DFT results

We ran revPBE+D3(BJ) on rock-salt lithium bromide (Fm3̄m) and found that its volume of the unit cell (Z = 4) is 153.1 Å³.
When YCo2B2C (I4/mmm) is calculated with r2SCAN meta-GGA, the volume of the unit cell is 128.8 Å³ and the number of atoms in the cell is 12.
When EuCl₉ (P1) is calculated with r²SCAN+rVV10, the volume of the unit cell is 553.4 Å³ and the number of atoms in the cell is 20.
We ran DFT-LDA on La2InGa3Al4 (Amm2) and found that its volume of the unit cell is 406.9 Å³ and its number of atoms in the cell is 20.